Calculated properties

Calculations on GdSc<sub>2</sub>B<sub>6</sub> (space group P6/mmm) with r2SCAN meta-GGA yield a calculated density of 5.33 g/cc, a cohesive energy of 6.24 eV/atom and a Fermi-level density of states of 0.28 per eV per atom.
In experiments on SrF2 (Fm-3m), the density is 4.24 g/cm³ (293 K). Calculations on cubic strontium fluoride (space group Fm-3m) with HSE06 hybrid DFT yield a calculated direct gap E<sub>g</sub>^dir of 9.06 eV and a calculated density of 4.25 g/cc.
Calculations on rubidium tetraperoxoniobate (space group I-42m) with r2SCAN meta-GGA yield a net magnetic moment μ of 0.00 μB/atom.
With r2SCAN meta-GGA, we obtain for lithium digermanate (space group Ccc2) a net magnetic moment μ of 0.00 μB/atom.